F32Ge7MoTi4 [No. 6] by r2SCAN+U+rVV10 → cell volume 650.3 Å³, number of atoms in the cell 44
AlCr [No. 63] by GGA-PBEsol → cell volume 103.5 Å³, number of formula units Z 4
O6RuSnSr2 [No. 87] by SevenNet-0 (machine-learned potential) → cell volume 265.5 Å³, number of atoms in the cell 20
FeNiPt2 [No. 65] by r2SCAN+rVV10 → cell volume 107.0 Å³, number of atoms in the cell 8
La6O2Sn3 [No. 139] by GGA-PBEsol → cell volume 618.0 Å³, number of formula units Z 2
rutile-type FeO2 by r²SCAN → cell volume 59.10 Å³, number of formula units Z 2
Au2MnSn3 [No. 194] by r²SCAN → cell volume 266.5 Å³, number of formula units Z 2
C4MoNb3 [No. 139] by PET-MAD-S 1.6 (machine-learned potential) → cell volume 177.6 Å³, number of atoms in the cell 16, volume per atom 11.10 Å³